* Ge3Se4 in C2/m, #12, (010)-oriented surface, 3.7 Å slab: r2SCAN+SOC work function 4.95 eV
* spinel zinc manganite, temperature: 300 K: r2SCAN+U lattice thermal conductivity (a) 22 W/(m K), lattice thermal conductivity (b) 22 W/(m K), lattice thermal conductivity (c) 14 W/(m K)
* BCo4U in P6/mmm, #191: r2SCAN meta-GGA field gradient Vzz (B) -0.48 ×10²¹ V/m², field gradient's asymmetry (B) 0.00, quadrupole coupling size (B) 0.473 MHz, highest NQR line (B) 0.237 MHz
* Hg3STe2 in Imm2, #44: DFT (PBEsol) lattice constant a 4.469 Å, lattice constant b 13.42 Å, lattice constant c 6.266 Å, density 7.855 g/cm³, mean distance to the nearest neighbour 2.643 Å
* MoO8V2 in Cmm2, #35, +1.5% axial strain along [100] at fixed cross-section: evGW0@PBEsol (remark: doubtful: differences from other cells or methods may come from unequal k-meshes, smearings or other settings) theoretical band gap 2.45 eV
* Ga4Ni3Sr3 in R3m, #160: r2SCAN meta-GGA reflectance (450 nm) 47 %, reflectance (550 nm) 50 %, reflectance (633 nm) 55 %, reflectance (650 nm) 56 %
* AgO4W in P2/c, #13: r2SCAN meta-GGA (remark: has imaginary modes; without LO-TO splitting) highest zone-center phonon 854 cm-1
* B8Hf2Ti3Zn in R-3m, #166, partner: Cu(111): r2SCAN+rVV10 work of adhesion to Cu(111) by r2SCAN+rVV10 4.27 J/m², wetting ratio with Cu(111) by r2SCAN+rVV10 1.15
* NaRbSe3 in Cmc2_1, #36: r2SCAN+rVV10 shifted to the HSE06 gap refractive index at long wavelengths 2.32, electronic permittivity 5.40, refractive index at 589 nm 2.80, birefringence at long wavelengths 0.685, birefringence at 589 nm 0.991, onset of direct absorption at 1 per μm 1.88 eV
* V3SnSb2 in P21/m, (111) surface: r2SCAN meta-GGA surface energy 0.83 J/m2
* HfZrO4 in Pc, Ta on Hf's site next to interstitial H, an ordered alloy: r2SCAN meta-GGA (remark: some electrons of Ta_Hf–H_i(-3) may be the host's own) transition level above valence band (-2/-3) 4.35 eV
* AsCuOPd in P4/nmm, #129, biaxially strained by +1.5% in the (001) plane, cell otherwise fixed: MS-B86bl theoretical band gap 0.00 eV
* Al4As2O9 in Pbam, at 600 K: r2SCAN meta-GGA frequency below which heat is carried in 100 nm grains (50%) 98 cm-1, frequency below which heat is carried in 100 nm grains (90%) 389 cm-1
* CeClN in R-3m, #166: r2SCAN+rVV10 electrons per atom (filled shells, Ce 5d) 1.8, band centre from the valence band top (filled shells, Ce 5d) -2.88 eV, electrons per atom (filled shells, Ce 4f) 0.9, band centre from the valence band top (filled shells, Ce 4f) -1.23 eV, electrons per atom (filled shells, N 2p) 3.7, band centre from the valence band top (filled shells, N 2p) -1.61 eV
* BLiSe2 in I-42d, #122, at 3 gigapascals: r2SCAN meta-GGA lowest optical phonon at the zone centre (negative if imaginary) 95.25 cm⁻¹, mean electronic relative permittivity 5.863, long-wavelength refractive index (mean over directions) 2.421, birefringence (extraordinary less ordinary index) 0.004
* BeTlAlSe4 in I-4: r2SCAN meta-GGA lowest optical phonon at the zone centre (negative if imaginary) 64.67 cm⁻¹
* titanium trisulfide in Cmcm, #63: r2SCAN+rVV10 hole density of states mass 0.88 m_e, effective density of valence states at 300 K 2.1e+19 per cm³, distance to the next valence band 0.21 eV
* Ag2Ba2PSb in P-6m2, #187, n-type conduction: HSE06 + SOC Seebeck coefficient at 300 K (doping 1e+18 per cm³) -508 μV/K, Seebeck coefficient at 300 K (doping 1e+19 per cm³) -313 μV/K, Seebeck coefficient at 300 K (doping 1e+20 per cm³) -140 μV/K, Seebeck coefficient at 300 K (doping 1e+21 per cm³) -58 μV/K
* ZnS in P3m1, at 300 K: r2SCAN meta-GGA lattice thermal conductivity (a) 33 W/(m K), lattice thermal conductivity (b) 33 W/(m K), lattice thermal conductivity (c) 30 W/(m K) [observed: ZnS (cubic, F-43m): thermal conductivity 0.27 W/(cm K) (300 K); ZnS (wurtzite, P63mc): thermal conductivity 27 W/(m K) (in the basal plane)]
* CaZn2(OH)6·2H2O in P21/c: r2SCAN meta-GGA nearest neighbours (O–H) 0.96 Å, nearest neighbours (Zn–O) 1.94 Å, nearest neighbours (Ca–O) 2.33 Å
* ordered Cd0.8Hg0.2Te in R3m, #160, +4.5% shear deformation between [11-20] and [0001]: DFT (PBEsol) lowest optical phonon at the zone centre (negative if imaginary) 17.40 cm⁻¹
* O8Pd3Sn in C2/m, #12: r2SCAN meta-GGA shear modulus 25 GPa, Young's modulus 65 GPa
* B6BiFeO18Sr6 in R-3, #148, (11-20)-oriented surface: r2SCAN+U (remark: perhaps lowered by a distortion) surface energy 1.02 J/m2
* MoO6Sc2V in R3, #146, temperature: 300 K: r2SCAN+U cubic forces at classical thermal displacements percent of harmonic 14, four phonon percent of heat carrying phonons scattering 3, tunnelling percent of conductivity 2